DFT results

scheelite strontium tungstate (SrWO4) (I41/a) / r²SCAN / vibrational entropy S_vib at T = 50 K 13.8 J/(mol K) / vibrational entropy S_vib at T = 100 K 43.8 J/(mol K) / vibrational entropy S_vib at T = 200 K 97.8 J/(mol K) / vibrational entropy S_vib at T = 298 K 139.8 J/(mol K) / vibrational entropy S_vib at T = 600 K 228.6 J/(mol K) / vibrational entropy S_vib at T = 1000 K 300.6 J/(mol K); vs expt.: standard entropy = 134 J/(mol K) (298 K)
NaLiTe (Pnma) / r2SCAN+rVV10 / vibrational entropy S_vib at T = 50 K 14.1 J/(mol K) / vibrational entropy S_vib at T = 100 K 39.0 J/(mol K) / vibrational entropy S_vib at T = 200 K 78.3 J/(mol K) / vibrational entropy S_vib at T = 298 K 105.3 J/(mol K) / vibrational entropy S_vib at T = 600 K 155.7 J/(mol K) / vibrational entropy S_vib at T = 1000 K 193.5 J/(mol K)
Cu2CdSiSe3S (Cm) / r²SCAN / vibrational entropy S_vib at T = 50 K 41.6 J/(mol K) / vibrational entropy S_vib at T = 100 K 108.0 J/(mol K) / vibrational entropy S_vib at T = 200 K 210.4 J/(mol K) / vibrational entropy S_vib at T = 298 K 281.6 J/(mol K) / vibrational entropy S_vib at T = 600 K 415.2 J/(mol K) / vibrational entropy S_vib at T = 1000 K 515.2 J/(mol K)
GeAsS (Pnna) / r2SCAN+rVV10 / vibrational entropy S_vib at T = 50 K 12.3 J/(mol K) / vibrational entropy S_vib at T = 100 K 33.0 J/(mol K) / vibrational entropy S_vib at T = 200 K 68.7 J/(mol K) / vibrational entropy S_vib at T = 298 K 94.5 J/(mol K) / vibrational entropy S_vib at T = 600 K 144.0 J/(mol K) / vibrational entropy S_vib at T = 1000 K 181.5 J/(mol K)
GaRhS3 (Pnma) / r²SCAN / vibrational entropy S_vib at T = 50 K 9.5 J/(mol K) / vibrational entropy S_vib at T = 100 K 33.5 J/(mol K) / vibrational entropy S_vib at T = 200 K 85.0 J/(mol K) / vibrational entropy S_vib at T = 298 K 125.5 J/(mol K) / vibrational entropy S_vib at T = 600 K 206.5 J/(mol K) / vibrational entropy S_vib at T = 1000 K 269.0 J/(mol K)
BaAg2S2 (I4/mmm) / r²SCAN / vibrational entropy S_vib at T = 50 K 45.0 J/(mol K) / vibrational entropy S_vib at T = 100 K 100.0 J/(mol K) / vibrational entropy S_vib at T = 200 K 174.5 J/(mol K) / vibrational entropy S_vib at T = 298 K 222.0 J/(mol K) / vibrational entropy S_vib at T = 600 K 307.5 J/(mol K) / vibrational entropy S_vib at T = 1000 K 370.5 J/(mol K)
FeNi3 (P63/mmc) / r²SCAN / vibrational entropy S_vib at T = 50 K 4.0 J/(mol K) / vibrational entropy S_vib at T = 100 K 24.4 J/(mol K) / vibrational entropy S_vib at T = 200 K 71.2 J/(mol K) / vibrational entropy S_vib at T = 298 K 106.0 J/(mol K) / vibrational entropy S_vib at T = 600 K 172.4 J/(mol K) / vibrational entropy S_vib at T = 1000 K 222.8 J/(mol K)
Ti6Co16Si7 (Fm-3m) / r²SCAN / vibrational entropy S_vib at T = 50 K 20 J/(mol K) / vibrational entropy S_vib at T = 100 K 139 J/(mol K) / vibrational entropy S_vib at T = 200 K 438 J/(mol K) / vibrational entropy S_vib at T = 298 K 673 J/(mol K) / vibrational entropy S_vib at T = 600 K 1143 J/(mol K) / vibrational entropy S_vib at T = 1000 K 1502 J/(mol K)
KCu3S2 (C2/m) / r²SCAN / vibrational entropy S_vib at T = 50 K 33.0 J/(mol K) / vibrational entropy S_vib at T = 100 K 88.2 J/(mol K) / vibrational entropy S_vib at T = 200 K 170.4 J/(mol K) / vibrational entropy S_vib at T = 298 K 225.0 J/(mol K) / vibrational entropy S_vib at T = 600 K 326.4 J/(mol K) / vibrational entropy S_vib at T = 1000 K 402.0 J/(mol K)
MgZr3N4 (I4/mmm) / r²SCAN / vibrational entropy S_vib at T = 50 K 4.0 J/(mol K) / vibrational entropy S_vib at T = 100 K 24.0 J/(mol K) / vibrational entropy S_vib at T = 200 K 83.2 J/(mol K) / vibrational entropy S_vib at T = 298 K 137.6 J/(mol K) / vibrational entropy S_vib at T = 600 K 259.2 J/(mol K) / vibrational entropy S_vib at T = 1000 K 356.8 J/(mol K)
IrTe6I3 (R-3c) / r2SCAN+rVV10 / vibrational entropy S_vib at T = 50 K 97 J/(mol K) / vibrational entropy S_vib at T = 100 K 214 J/(mol K) / vibrational entropy S_vib at T = 200 K 368 J/(mol K) / vibrational entropy S_vib at T = 298 K 464 J/(mol K) / vibrational entropy S_vib at T = 600 K 636 J/(mol K) / vibrational entropy S_vib at T = 1000 K 763 J/(mol K)
CrVMo2O6 (R3) / r2SCAN+U / vibrational entropy S_vib at T = 50 K 5 J/(mol K) / vibrational entropy S_vib at T = 100 K 29 J/(mol K) / vibrational entropy S_vib at T = 200 K 98 J/(mol K) / vibrational entropy S_vib at T = 298 K 164 J/(mol K) / vibrational entropy S_vib at T = 600 K 312 J/(mol K) / vibrational entropy S_vib at T = 1000 K 433 J/(mol K)